Computed values

## AlInBeTe2Se2 (C2)
PBEsol results
B_0: 40 GPa

## CaMgPtGa2 (Imm2)
r2SCAN results
⟨V_Bader⟩(Ca): 14.4 Å³
⟨V_Bader⟩(Mg): 6.5 Å³
⟨V_Bader⟩(Pt): 32.2 Å³
⟨V_Bader⟩(Ga): 23.8 Å³

## AgAm5S8 (I-4)
HSE06 results
computed bandgap: 1.17 eV

## YPd2Pt3 (P6/mmm)
r2SCAN results
ħω_p: 4.93 eV
v_F,rms: 4.75 ×10⁵ m/s
figure of merit ρ_0λ: 10.5 ×10⁻¹⁶ Ω m²
min. plasma freq.: 4.58 eV
largest principal plasma frequency: 5.55 eV
ρλ along the most favorable axis: 7.52 ×10⁻¹⁶ Ω m²

## Mg3Te2Se (Cc)
DD-r2SCANH with spin-orbit coupling results
computed bandgap: 3.81 eV

## TiMnTe4 (P2/m)
r2SCAN+rVV10 results
magnetic polarization J: 0.24 T
spin polarization at the Fermi level: 59 %

## ordered Na0.75Li0.25HSe (P2)
PET-OMAD-S (machine-learned potential) results
Debye temperature from elastic constants: 128.0 K

## Zn6CuFe (P4/mmm)
r2SCAN+rVV10 results
remark: not the ground state
DOS near E_F (about ±0.2 eV): 0.345 states/eV per atom
spin polarization near E_F: -38.95 %
maximum spin magnetic moment on a single atom: 2.513 Bohr magnetons

## KBrO4 (potassium perbromate) (Pnma)
r2SCAN results
C11: 31.1 GPa
C12: 19.5 GPa
C13: 12.0 GPa
C22: 30.0 GPa
C23: 10.4 GPa
C33: 38.4 GPa

## ZnCuLaGe2 (I-4m2)
r2SCAN results
crystallographic density D_x: 7.30 g/cc

## K2SmMoO8P (Ibca), at T = 300 K
r2SCAN results
frequency ω at which the normalized cumulative κ_L of 100 nm grains reaches 90%: 843 cm⁻¹

## W3O7(PO4) (P212121), (011) surface, ending in WO (out of WO2) over O (out of WO2) and OP
r2SCAN results
surface energy γ: 1.80 J/m²